We ran r2SCAN meta-GGA on Sc₄IrZnGa₂ in R3̄m and found that its Sc–Ir nearest-neighbor distance is 2.77 Å, its Sc–Ga nearest-neighbor distance is 2.81 Å and its Sc–Zn nearest-neighbor distance is 2.89 Å. We ran r2SCAN meta-GGA on NaInPb in P4/nmm and found that its In–Pb nearest-neighbor distance is 3.11 Å and its Na–Pb nearest-neighbor distance is 3.29 Å.